Computed values

[r²SCAN with HSE06 band edges] Si(100) covered by Zr3Si2, with Al segregation (remark: this method failed its lab check): n-type Schottky barrier height = 0.21 eV, p-type Schottky barrier height = 0.91 eV
[r²SCAN+rVV10 with HSE06 band edges] film of TmTl(110) (Pm-3m) on LiAlSi(110) (F-43m) (remark: this method failed a lab check: a barrier's change between two metals on one substrate; 4f levels left out): n-type Schottky barrier height = 0.142 eV, p-type Schottky barrier height = 0.322 eV
[r²SCAN+rVV10 with HSE06 band edges] Fm-3m VN(100) on P21/m Zn3Mo2O9(001) (remark: this method failed a lab check: a barrier's change between two metals on one substrate): n-type Schottky barrier height = 1.24 eV, p-type Schottky barrier height = 3.17 eV
[r²SCAN with HSE06 band edges] Y5Sn3 on AlGaSb2(001) (remark: this method failed its lab check): n-type Schottky barrier height = 0.39 eV, p-type Schottky barrier height = 0.46 eV
[r²SCAN with hybrid band edges] amorphous Hf0.9Sr0.1O1.16N0.5 on GaN (remark: a learned potential made the glass; this method failed a lab check: barrier for electrons): conduction-band offset ΔEc (Hf0.9Sr0.1O1.16N0.5 relative to GaN) = 1.289 eV
[r²SCAN+rVV10 with HSE06 band edges] I4/mmm Pa(110) on P63/mmc LiO(0001) (remark: this method failed a lab check: a barrier's change between two metals on one substrate): n-type Schottky barrier height = 3.55 eV, p-type Schottky barrier height = 0.81 eV
[r²SCAN+rVV10 with HSE06 band edges] film of V(110) (Im-3m) on AlGa3N4(010) (Cm) [wurtzite (11-20)], coincidence cell 2 (remark: this method failed a lab check: a barrier's change between two metals on one substrate): n-type Schottky barrier height = 1.07 eV, p-type Schottky barrier height = 2.67 eV
[r²SCAN with HSE06 band edges] InAlAs2(001) covered by MoB (remark: this method failed its lab check): n-type Schottky barrier height = 0.62 eV, p-type Schottky barrier height = 0.74 eV
[r²SCAN+rVV10 with HSE06 band edges] Cmcm TiSi2(021) on Pnma SrCaGe(100) (remark: this method failed a lab check: a barrier's change between two metals on one substrate): n-type Schottky barrier height = 0.72 eV, p-type Schottky barrier height = 0.14 eV
[r²SCAN+rVV10 with HSE06 band edges] film of HfSiS(001) (P4/nmm) on LaVO4(001) (P21/c) (remark: this method failed a lab check: a barrier's change between two metals on one substrate): n-type Schottky barrier height = 0.764 eV, p-type Schottky barrier height = 4.35 eV
[r²SCAN+rVV10 with HSE06 band edges] film of PtCoO2(01-12) (R-3m) on BP(111)B (F-43m) (remark: this method failed a lab check: a barrier's change between two metals on one substrate): n-type Schottky barrier height = 1.33 eV, p-type Schottky barrier height = 0.617 eV
[r²SCAN with HSE06 band edges] c-BN(110) covered by Cr3Si (remark: this method failed its lab check): n-type Schottky barrier height = 3.17 eV, p-type Schottky barrier height = 2.61 eV
[r²SCAN+rVV10 with HSE06 band edges] R-3m Y2C(0001) on Ibam SiSe2(010) (remark: this method failed a lab check: a barrier's change between two metals on one substrate): n-type Schottky barrier height = 0.920 eV, p-type Schottky barrier height = 1.74 eV
[r²SCAN+rVV10 with HSE06 band edges] film of MoSi2(001) (I4/mmm) on MgO(100) (Fm-3m) (remark: this method failed a lab check: a barrier's change between two metals on one substrate): n-type Schottky barrier height = 3.45 eV, p-type Schottky barrier height = 3.24 eV
[r²SCAN+rVV10 with HSE06 band edges] Fm-3m HoTe(100) on Pnma Mg2SiO4(100) (remark: this method failed a lab check: a barrier's change between two metals on one substrate; 4f levels left out): n-type Schottky barrier height = 2.39 eV, p-type Schottky barrier height = 4.39 eV
[r²SCAN+rVV10 with HSE06 band edges] interface between CuPd(110) and NaF(001): n-type Schottky barrier height = 4.45 eV
[r²SCAN with HSE06 band edges] F-terminated diamond(111) covered by ZrMo2 (remark: this method failed its lab check): n-type Schottky barrier height = 0.27 eV, p-type Schottky barrier height = 5.03 eV
[r²SCAN+rVV10 with HSE06 band edges] I4/mmm In(101) on R3m GeTe(11-20) (remark: this method failed a lab check: a barrier's change between two metals on one substrate): n-type Schottky barrier height = 0.569 eV
[r²SCAN with HSE06 band edges] AlN(10-10) covered by ZrIr3 (remark: this method failed its lab check): n-type Schottky barrier height = 3.03 eV, p-type Schottky barrier height = 2.58 eV
[r²SCAN with HSE06 band edges] Cd2SeTe(110) covered by CaSi (remark: this method failed a lab check: a barrier's change between two contacts on one III–V crystal; this method failed a lab check: a barrier's change between two nitrides or other such compounds on Si or Ge): n-type Schottky barrier height = -0.61 eV, p-type Schottky barrier height = 1.71 eV
[r²SCAN+rVV10 with HSE06 band edges] film of Al(111) (Fm-3m) on SrMg2Bi2(0001) (P-3m1) (remark: this method failed a lab check: a barrier's change between two metals on one substrate): n-type Schottky barrier height = 0.513 eV
[r²SCAN+rVV10 with HSE06 band edges] interface between Au(111) and MgF2(110): n-type Schottky barrier height = 3.73 eV
[DFT-HSE06] Mg in place of Ga at the interface of Pt(311) on GaN(10-10), 2.02×10¹⁴ per cm² (remark: an idealized interface; the same calculation in r2SCAN failed its lab check on Si and Ge): electron injection barrier at the contact = 2.33 eV, φB,p = 0.86 eV
[r²SCAN+rVV10 with HSE06 band edges] film of Ni3Sn4(001) (C2/m) on AlAs(100) (F-43m) (remark: this method failed a lab check: a barrier's change between two metals on one substrate): n-type Schottky barrier height = 1.09 eV, p-type Schottky barrier height = 0.89 eV